| Formula | Symmetry | Theory | Remark | Result |
|---|---|---|---|---|
| thorium ruthenium nitride Th2RuN2 | I4/mmm, #139 | PBEsol | - | net magnetisation 0.00 μB per formula unit |
| potassium thallium rhodium fluoride K2TlRhF6 | R3, #146 | PBEsol | - | net magnetic moment 0.00 μB/formula unit |
| Ge2WO5 | Immm, #71 | r2SCAN | - | total magnetic moment per formula unit 0.00 μB |
| LiCo(CO3)2 | R-3, #148 | r2SCAN | - | total spin moment per formula unit 0.00 μB |
| cobalt fluoride CoF3 | I4/mcm, #140 | r2SCAN+U | - | net magnetisation per formula unit 0.00 μ_B |
| lutetium bismuth rhenium oxide LuBi2ReO8 | C2, #5 | r2SCAN | - | total spin moment 0.00 μB per formula unit |
| Ni3Li | I4/mmm | PBEsol | another spin order may be lower | net magnetisation per formula unit 1.39 μ_B |
| lead scandium tantalum oxide Pb2ScTaO6 | R3, #146 | HSE06 | - | magnetic moment per formula unit 0.00 μB |
| lutetium vanadium oxide LuV2O6 | P-1, #2 | r2SCAN+U | - | magnetic moment 0.00 μB/formula unit |
| Cr3Ru intermetallic | P4/mmm, #123 | TM | doubtful | net magnetisation per formula unit 1.58 μ_B |
| Ti3Ni5B2 | P4/mbm | r2SCAN | - | total magnetic moment 2.62 μB per formula unit |
| Bi4Te5 | C2/m | r2SCAN+rVV10 | - | net moment per formula unit 0.00 μB |
| Pd3Pt5 intermetallic | R-3m, #166 | r2SCAN | - | total spin moment per formula unit 0.57 μB |
| nickel aluminum antimonide NiAlSb | F-43m, #216 | r2SCAN+rVV10 | - | magnetic moment 0.00 μB/formula unit |
| NdTiSbO6 | P312 | r2SCANh | 4f moments left out | net moment 0.00 μB/formula unit |
| GdHAt2 | P63/mmc, #194 | r2SCAN+rVV10 | - | net magnetic moment 0.00 μB/formula unit |
| As2SeS2 | Pmn21 | r2SCAN+rVV10 | - | total magnetic moment 0.00 μB per formula unit |
| MgNiZnAl intermetallic | F-43m, #216 | r2SCAN | - | magnetic moment 0.00 μB/formula unit |
| sulvanite-type Cu3VTe4 | - | r2SCAN | - | net moment 0.00 μB/formula unit |
| strontium silver beryllium fluoride Sr7Ag24BeF48 | Cm, #8 | r2SCAN | the magnetic order is undecided | magnetic moment per formula unit 8.0 μB |
| ErTl intermetallic | Pm-3m, #221 | r2SCAN | 4f moments left out | magnetic moment 0.00 μB per formula unit |
| potassium cadmium chloride KCdCl3 | Pnma, #62 | r2SCAN+rVV10 | - | net magnetic moment 0.00 μB/formula unit |
| iron zirconium oxide FeZrO3 | R3c, #161 | HSE06 | - | total spin moment per formula unit 0.00 μB |
| cadmium zinc telluride CdZn2Te3 | Cc, #9 | r2SCAN+rVV10 | - | total spin moment 0.00 μB/formula unit |
| Co2MnAl intermetallic | Fm-3m, #225 | r2SCAN | - | net magnetic moment 4.13 μB per formula unit |
| potassium cadmium telluride K16Cd8Te15 | C2, #5 | r2SCAN+rVV10 | - | total spin moment 0.00 μB/formula unit |
| cesium niobium selenide Cs3NbSe4 | Pnma, #62 | HSE06 | - | net magnetisation per formula unit 0.00 μ_B |
| strontium bismuth oxide Sr10Bi4O3 | I4/mmm, #139 | r2SCAN+rVV10 | - | net magnetic moment 0.00 μB/formula unit |
| SbTeSe4 | P-1, #2 | r2SCAN+rVV10 | - | magnetic moment per formula unit 0.00 μB |
| K2SiO3 | Cmce, #64 | r2SCAN | - | total spin moment 0.00 μB per formula unit |
| La6ThUO8Te5 | I4mm, #107 | r2SCAN | the magnetic order is undecided | net magnetic moment 2.01 μB per formula unit |
| SrGdBi | P4/nmm | r2SCAN+rVV10 | the magnetic order is undecided | magnetic moment 8.62 μB per formula unit |